First-principles data

Compound & Space group & Functional & Remark & CBM effective mass [m_0] \\
\hline
BiSbV$_{2}$O$_{8}$ & Pnc2 & DFT (r2SCAN) & doubtful: two programs disagree under PBEsol & 1.90 \\